DFT results

[a hydrogen-like model (on r2SCAN's band mass)] silver cadmium gallium telluride (AgCdGaTe₃) (space group I4̄2d, #122), Zn replacing Ga (Zn_{Ga}) (remark: a hydrogen-like estimate): depth of the impurity acceptor level above the top of the valence band = 0.04 eV, ionization energy of the deepest defect level, measured from the nearer band edge = 0.04 eV